FeNb6As2 in P-62m by PBEsol+DMFT => electronic heat capacity coefficient 19.377 mJ/(mol K²)